DFT results

crystal  space group  method  minimum optical phonon frequency ω_min at the Γ point (imaginary modes negative) [cm-1]
PtRh  I4₁/amd, no. 141  vdW-DF  104.5